DFT results

## In3Te in R-3m
r²SCAN+rVV10 results
interband ε2 (0.5 eV): 40
interband ε2 (0.75 eV): 39
interband ε2 (1 eV): 47
interband ε2 (1.25 eV): 37
interband ε2 (1.5 eV): 33
interband ε2 (2 eV): 25

## Ag3Zn4In in Pmma
r2SCAN results
interband ε2 (0.5 eV): 71
interband ε2 (0.75 eV): 32
interband ε2 (1 eV): 24
interband ε2 (1.25 eV): 28
interband ε2 (1.5 eV): 38
interband ε2 (2 eV): 25

## Ca2NiAgN in P4/mmm
r2SCAN results
interband ε2 (0.5 eV): 32
interband ε2 (0.75 eV): 26
interband ε2 (1 eV): 14
interband ε2 (1.25 eV): 13
interband ε2 (1.5 eV): 13
interband ε2 (2 eV): 12

## Li3N-type sodium nitride
r2SCAN results
interband ε2 (0.5 eV): 6.2
interband ε2 (0.75 eV): 5.8
interband ε2 (1 eV): 5.5
interband ε2 (1.25 eV): 5.1
interband ε2 (1.5 eV): 4.8
interband ε2 (2 eV): 4.3

## TaCoRh2 in P4/mmm
r2SCAN results
interband ε2 (3 eV): 31
interband ε2 (5 eV): 9.7

## Ta14NbMo in Cmmm
r2SCAN results
interband ε2 (3 eV): 16
interband ε2 (5 eV): 15

## Ca3LaAu2 in Pmc21
r2SCAN results
interband ε2 (3 eV): 3.5
interband ε2 (5 eV): 4.8

## Sr3Ca2Al5Sn in P-6m2
r2SCAN results
interband ε2 (0.5 eV): 22
interband ε2 (0.75 eV): 21
interband ε2 (1 eV): 26
interband ε2 (1.25 eV): 27
interband ε2 (1.5 eV): 25
interband ε2 (2 eV): 24

## Sc6P2S in P21/c
r2SCAN results
interband ε2 (0.5 eV): 42
interband ε2 (0.75 eV): 28
interband ε2 (1 eV): 23
interband ε2 (1.25 eV): 17
interband ε2 (1.5 eV): 15
interband ε2 (2 eV): 10

## LaCuGeN in P4/nmm
r2SCAN results
interband ε2 (3 eV): 8.2
interband ε2 (5 eV): 8.2

## antiperovskite Ti3TlN
r2SCAN results
interband ε2 (0.5 eV): 59
interband ε2 (0.75 eV): 42
interband ε2 (1 eV): 32
interband ε2 (1.25 eV): 23
interband ε2 (1.5 eV): 21
interband ε2 (2 eV): 17

## La2ScMg6 in P6/mmm
r2SCAN results
interband ε2 (3 eV): 6.9
interband ε2 (5 eV): 5.0